With r2SCAN+U, by a search for non-collinear orders, we obtain for Mn$_{3}$B$_{7}$O$_{13}$I in F$\bar{4}$3c a total magnetization from a noncollinear calculation of 0.00 μB per formula unit.

Calculations on Li$_{4}$Mn$_{3}$Sn$_{2}$O$_{9}$ in P6$_{3}$cm with r2SCAN+U, by a search for non-collinear orders yield a total magnetization from a noncollinear calculation of 0.00 μB per formula unit.

Calculations on Fe$_{3}$O$_{4}$ in C2/m with r2SCAN+U, by a search for non-collinear orders yield a total magnetization from a noncollinear calculation of 2.61 μB per formula unit.

With r2SCAN+U, by a search for non-collinear orders, we obtain for Zr$_{2}$MoO$_{6}$ in P$\bar{1}$ a total magnetization from a noncollinear calculation of 2.00 μB per formula unit.